Within the relaxation of a second structure type (r2SCAN+rVV10), half-Heusler ZrCoBi is found to have a calculated Kohn–Sham gap of the PbFCl-type polymorph relative to the original structure of -1.14 eV and a ΔV/V_0 (original phase → PbFCl-type) of 0.80 %.